Computed values

With DFT-HSE06, we obtain for Sc<sub>2</sub>(CHN<sub>2</sub>)(CH<sub>2</sub>O<sub>2</sub>N)(OH)<sub>2</sub>F<sub>2</sub> (space group P1) a magnetic moment of 0.0 Bohr magnetons per atom.
Calculations on RhCu<sub>4</sub> (space group I4/m) with DFT-r2SCAN yield a magnetic moment of 0.0 Bohr magnetons per atom.
With r2SCAN+rVV10, we obtain for Rb<sub>4</sub>Ag<sub>33</sub> (space group P-3) a magnetic moment of 0.0 Bohr magnetons per atom.
Calculations on FeB-type YCu with r2SCAN+rVV10 yield a magnetic moment of 0.0 Bohr magnetons per atom.
Calculations on Ti<sub>6</sub>IrGe<sub>2</sub> (space group P-62m) with DFT-r2SCAN yield a magnetic moment of 0.0 Bohr magnetons per atom.
Calculations on TiVC<sub>2</sub> (space group P6<sub>3</sub>/mmc) with DFT-r2SCAN yield a magnetic moment of 0.2 Bohr magnetons per atom.
With DFT-r2SCAN, we obtain for FeRhPt<sub>6</sub> (space group P4/mmm) a magnetic moment of 0.9 Bohr magnetons per atom.
Calculations on Cu<sub>2</sub>Si (space group P-62m) with DFT-r2SCAN yield a magnetic moment of 0.0 Bohr magnetons per atom.
Calculations on Sc<sub>2</sub>MgZrAs<sub>4</sub> (space group I4/mmm) with DFT-r2SCAN yield a magnetic moment of 0.0 Bohr magnetons per atom.
Calculations on RbK3Mg2Sb2 (space group P4mm) with DFT-r2SCAN (remark: the magnetic order is undecided) yield a magnetic moment of 0.0 Bohr magnetons per atom.
With LC-ωPBE, we obtain for Rb<sub>2</sub>VF<sub>4</sub> (space group I4/mmm) a magnetic moment of 0.0 Bohr magnetons per atom.
Calculations on Sr<sub>3</sub>N<sub>2</sub> (space group R-3c) with DFT-r2SCAN yield a magnetic moment of 0.0 Bohr magnetons per atom.
With AM05, we obtain for CaNiO<sub>2</sub> (space group Pmmn) (at 2 GPa) a magnetic moment of 0.5 Bohr magnetons per atom.
With EV93, we obtain for InMn<sub>2</sub>Rh<sub>3</sub> (space group P4/mmm) (-0.8% uniaxial strain along [001]) a magnetic moment of 1.4 Bohr magnetons per atom.
Calculations on Tl<sub>3</sub>CdFe<sub>2</sub>F<sub>9</sub> (space group C2) with r2SCAN+U yield a magnetic moment of 0.0 Bohr magnetons per atom.
With DFT-r2SCAN, we obtain for CsMgNpF6 (space group Imma) a magnetic moment of 0.0 Bohr magnetons per atom.
With DFT-r2SCAN, we obtain for LaCoIr<sub>2</sub>Ga<sub>4</sub> (space group R-3m) a magnetic moment of 0.0 Bohr magnetons per atom.
Calculations on Tl<sub>2</sub>MnF<sub>6</sub> (space group Fm-3m) with r2SCAN+U yield a magnetic moment of 0.0 Bohr magnetons per atom.
Calculations on LiBe2BO4 (space group Pc) with DFT-r2SCAN yield a magnetic moment of 0.0 Bohr magnetons per atom.
With SOGGA, we obtain for Rh<sub>2</sub>Cu<sub>3</sub> (space group I4/mmm) (remark: doubtful) a magnetic moment of 0.2 Bohr magnetons per atom.
Calculations on LiBe<sub>3</sub>Al<sub>4</sub>B<sub>4</sub> (space group P-43m) with DFT-r2SCAN yield a magnetic moment of 0.0 Bohr magnetons per atom.
Calculations on B2 HfRh with PBE+D3 yield a magnetic moment of 0.0 Bohr magnetons per atom.
Calculations on Ba<sub>3</sub>MgNp<sub>2</sub>O<sub>9</sub> (space group C2) with r2SCAN+U yield a magnetic moment of 0.0 Bohr magnetons per atom.
Calculations on Ge<sub>11</sub>Si<sub>6</sub> (space group R-3m) with DFT-HSE06 yield a magnetic moment of 0.0 Bohr magnetons per atom.
With r2SCAN+U+rVV10, we obtain for Cs<sub>2</sub>MnGeCl<sub>6</sub> (space group Fm-3m) a magnetic moment of 0.0 Bohr magnetons per atom.
Calculations on Y<sub>2</sub>ZrN<sub>2</sub>S<sub>2</sub> (space group C2/m) with r2SCAN+rVV10 yield a magnetic moment of 0.0 Bohr magnetons per atom.
Calculations on Mg<sub>13</sub>Ir<sub>3</sub> (space group R-3c) with DFT-r2SCAN yield a magnetic moment of 0.0 Bohr magnetons per atom.
Calculations on Sc2HgN (space group Cmcm) with DFT-r2SCAN yield a magnetic moment of 0.0 Bohr magnetons per atom.
Calculations on V12Ga3Sb (space group Pmmm) with DFT-r2SCAN yield a magnetic moment of 0.0 Bohr magnetons per atom.
Calculations on a MoCr<sub>3</sub>Rh<sub>4</sub>(100) slab (space group I4/mmm) (5.6 Å film) with DFT-PBEsol (remark: not the ground state; doubtful) yield a magnetic moment of 0.5 Bohr magnetons per atom.
With r2SCAN+U, we obtain for ZnMnGe<sub>2</sub>O<sub>6</sub> (space group P2<sub>1</sub>/c) a magnetic moment of 0.0 Bohr magnetons per atom.
Calculations on Be<sub>4</sub>OS<sub>3</sub> (space group Pmn2<sub>1</sub>) with DFT-r2SCAN yield a magnetic moment of 0.0 Bohr magnetons per atom.